Calculated properties

amorphous Sb48Ge17Te35 | r2SCAN+rVV10 (remark: a learned potential made the glass) | vibrational entropy S_vib at 300 K 5.75 k_B per atom | zero-point energy 19.0 meV/atom
monoclinic Sn2TaSe6 (tin tantalum selenide) in No. 12 | r2SCAN+rVV10 | formation energy relative to the convex hull 43 meV/atom | E_coh 4.06 eV per atom | DOS(EF) 0.19 per eV per atom | unenhanced Sommerfeld coefficient γ 4.05 mJ/(mol K²) | density 6.35 g/cm³ | heat of formation with spin-orbit effects included -0.562 eV per atom
orthorhombic Sc2TiNiIr2Al3 in No. 38 | r2SCAN | formation energy relative to the convex hull 89 meV/atom | E_coh 5.56 eV per atom | DOS(EF) 0.49 per eV per atom | unenhanced Sommerfeld coefficient γ 10.53 mJ/(mol K²) | density 7.72 g/cm³ | heat of formation with spin-orbit effects included -0.849 eV per atom
CoCu2AuIn2 in P-4m2 | PBEsol+DMFT | Sommerfeld constant 11.058 mJ/(mol K²)
orthorhombic Y2FeIrGa4 intermetallic in No. 38 | r2SCAN | formation energy relative to the convex hull 94 meV/atom | E_coh 4.55 eV per atom | DOS(EF) 0.50 per eV per atom | unenhanced Sommerfeld coefficient γ 9.52 mJ/(mol K²) | density 8.11 g/cm³ | heat of formation with spin-orbit effects included -0.620 eV per atom
rhombohedral TaSb3S8 in No. 166 | r2SCAN+rVV10 | vibrational entropy at 50 K 50 J/(mol K) | vibrational entropy at 100 K 136 J/(mol K) | vibrational entropy at 200 K 287 J/(mol K) | vibrational entropy at 298 K 392 J/(mol K) | vibrational entropy at 600 K 593 J/(mol K) | vibrational entropy at 1000 K 744 J/(mol K)
Mg2SeS in P-4m2 | r2SCAN, harmonic | first phonon band gap edge ratio from r2SCAN (upper/lower, 1 when there is no gap) 1.16 | zero-point energy EZP from r2SCAN phonons 40.8 meV/atom | vibrational contribution to the entropy at 298 K using the r²SCAN functional 114.4 J/(mol K)
Ba5Ru2O9Br2 in P63/mmc | r2SCAN | vibrational entropy at 50 K 74 J/(mol K) | vibrational entropy at 100 K 198 J/(mol K) | vibrational entropy at 200 K 396 J/(mol K) | vibrational entropy at 298 K 538 J/(mol K) | vibrational entropy at 600 K 824 J/(mol K) | vibrational entropy at 1000 K 1048 J/(mol K)
hexagonal Hf4InSnB2 (hafnium indium tin boride) in No. 187 | r2SCAN | formation energy relative to the convex hull 69 meV/atom | E_coh 6.01 eV per atom | DOS(EF) 0.39 per eV per atom | unenhanced Sommerfeld coefficient γ 7.28 mJ/(mol K²) | density 10.69 g/cm³ | heat of formation with spin-orbit effects included -0.577 eV per atom
Hf4Mn in Ibam | PBEsol+DMFT | Sommerfeld constant 20.640 mJ/(mol K²)
tetragonal Hf2TiCN2 in No. 139 | PBEsol+DMFT | Sommerfeld constant 3.816 mJ/(mol K²)
tetragonal La2Zn2In intermetallic in No. 127 | r2SCAN | formation energy relative to the convex hull 28 meV/atom | E_coh 3.12 eV per atom | DOS(EF) 0.85 per eV per atom | unenhanced Sommerfeld coefficient γ 9.95 mJ/(mol K²) | density 6.78 g/cm³
Mo2Cr21C6 in Fm-3m | r2SCAN | formation energy relative to the convex hull 111 meV/atom | E_coh 4.40 eV per atom | DOS(EF) 0.65 per eV per atom | unenhanced Sommerfeld coefficient γ 44.7 mJ/(mol K²) | density 7.33 g/cm³
tetragonal Mg4Pd5Al intermetallic in No. 123 | r2SCAN | formation energy relative to the convex hull 2 meV/atom | E_coh 3.86 eV per atom | DOS(EF) 0.31 per eV per atom | unenhanced Sommerfeld coefficient γ 7.3 mJ/(mol K²) | density 7.07 g/cm³
monoclinic MgAu2Zn2Ga2 intermetallic in No. 12 | r2SCAN | formation energy relative to the convex hull 66 meV/atom | E_coh 2.68 eV per atom | DOS(EF) 0.22 per eV per atom | unenhanced Sommerfeld coefficient γ 3.57 mJ/(mol K²) | density 9.48 g/cm³ | heat of formation with spin-orbit effects included -0.249 eV per atom
YAgAl4Ge2 in R-3m | r2SCAN | formation energy relative to the convex hull 0.0 meV/atom | E_coh 3.96 eV per atom | DOS(EF) 0.18 per eV per atom | unenhanced Sommerfeld coefficient γ 3.36 mJ/(mol K²) | density 4.71 g/cm³
tetragonal HfZr2Cu intermetallic in No. 123 | r2SCAN | formation energy relative to the convex hull 32 meV/atom | E_coh 5.49 eV per atom | DOS(EF) 0.62 per eV per atom | unenhanced Sommerfeld coefficient γ 5.84 mJ/(mol K²) | density 8.82 g/cm³ | heat of formation with spin-orbit effects included -0.083 eV per atom
orthorhombic Rb2CoSe2 (rubidium cobalt selenide) in No. 72 | r2SCAN+rVV10 | Cv(50 K) 64.5 J/(mol K) | Cv(100 K) 99.0 J/(mol K) | Cv(200 K) 117.0 J/(mol K) | Cv(298 K) 121.0 J/(mol K) | Cv(600 K) 124.0 J/(mol K) | Cv(1000 K) 124.5 J/(mol K)
cubic Ru4Cu3NiP4 (ruthenium copper nickel phosphide) in No. 215 | PBEsol+DMFT | Sommerfeld constant 14.44 mJ/(mol K²)
rhombohedral YSc2S2 (yttrium scandium sulfide) in No. 166 | r2SCAN | formation energy relative to the convex hull 38 meV/atom | E_coh 5.33 eV per atom | DOS(EF) 0.78 per eV per atom | unenhanced Sommerfeld coefficient γ 9.25 mJ/(mol K²) | density 3.82 g/cm³
orthorhombic MgPt3O6 (magnesium platinum oxide) in No. 65 | r2SCAN, quasi-harmonic to first order, at constant pressure, with the electrons' part, if any | r2SCAN isobaric heat capacity at 300 K 182 J/(mol K)
monoclinic Ag2CdGeTeSe3 in No. 8 | r2SCAN+rVV10 | vibrational entropy at 50 K 82.4 J/(mol K) | vibrational entropy at 100 K 167.2 J/(mol K) | vibrational entropy at 200 K 284.0 J/(mol K) | vibrational entropy at 298 K 359.2 J/(mol K) | vibrational entropy at 600 K 496.0 J/(mol K) | vibrational entropy at 1000 K 597.6 J/(mol K)
monoclinic La2RhPdAu intermetallic in No. 11 | r2SCAN | formation energy relative to the convex hull 103 meV/atom | E_coh 4.92 eV per atom | DOS(EF) 0.71 per eV per atom | unenhanced Sommerfeld coefficient γ 8.35 mJ/(mol K²) | density 9.26 g/cm³ | heat of formation with spin-orbit effects included -0.760 eV per atom
Ti5Pd6Al in Immm | r2SCAN | formation energy relative to the convex hull 13 meV/atom | E_coh 4.92 eV per atom | DOS(EF) 0.78 per eV per atom | unenhanced Sommerfeld coefficient γ 22.0 mJ/(mol K²) | density 8.18 g/cm³
TeO3 in R-3c, at 2 GPa | PBEsol | lowest zone-centre optic mode frequency (negative when imaginary) 198.9 cm-1 | coefficient of linear expansion at 300 K averaged over the three principal axes 7.784 ppm/K | linear thermal expansion coefficient perpendicular to the c axis at 300 K 8.835 ppm/K | linear expansion coefficient α∥c at 300 K 5.681 ppm/K | Grüneisen coefficient at a temperature of 300 K 0.902 | Cp at 300 K 72.80 J/(mol K)
rhombohedral Hf2IrAl3 intermetallic in No. 166 | r2SCAN | formation energy relative to the convex hull 5 meV/atom | E_coh 5.89 eV per atom | DOS(EF) 0.50 per eV per atom | unenhanced Sommerfeld coefficient γ 7.02 mJ/(mol K²) | density 10.51 g/cm³ | heat of formation with spin-orbit effects included -0.788 eV per atom
Sc2Rh5P2 in P4/mmm | r2SCAN | formation energy relative to the convex hull 17 meV/atom | E_coh 5.71 eV per atom | DOS(EF) 0.39 per eV per atom | unenhanced Sommerfeld coefficient γ 8.19 mJ/(mol K²) | density 8.27 g/cm³
Ca2RhZn3 in P63/mmc | r2SCAN | formation energy relative to the convex hull 0.0 meV/atom | E_coh 2.78 eV per atom | DOS(EF) 0.56 per eV per atom | unenhanced Sommerfeld coefficient γ 7.86 mJ/(mol K²) | density 5.62 g/cm³
tetragonal MgIn4Sn4 intermetallic in No. 139 | r2SCAN | formation energy relative to the convex hull 118 meV/atom | E_coh 2.63 eV per atom | DOS(EF) 0.45 per eV per atom | unenhanced Sommerfeld coefficient γ 9.54 mJ/(mol K²) | density 6.76 g/cm³ | heat of formation with spin-orbit effects included 0.076 eV per atom
cubic TaNiPtZn intermetallic in No. 216 | r2SCAN | formation energy relative to the convex hull 88 meV/atom | E_coh 5.35 eV per atom | DOS(EF) 0.74 per eV per atom | unenhanced Sommerfeld coefficient γ 7.00 mJ/(mol K²) | density 14.44 g/cm³ | heat of formation with spin-orbit effects included -0.407 eV per atom
Pb(OH)Br in Pnma | r2SCAN | Cv(50 K) 37.2 J/(mol K) | Cv(100 K) 53.6 J/(mol K) | Cv(200 K) 70.4 J/(mol K) | Cv(298 K) 78.8 J/(mol K) | Cv(600 K) 87.6 J/(mol K) | Cv(1000 K) 91.2 J/(mol K)
PtSnSb in P21/c | r2SCAN | formation energy relative to the convex hull 0.0 meV/atom | E_coh 4.32 eV per atom | DOS(EF) 0.32 per eV per atom | unenhanced Sommerfeld coefficient γ 2.28 mJ/(mol K²) | density 10.24 g/cm³ | heat of formation with spin-orbit effects included -0.474 eV per atom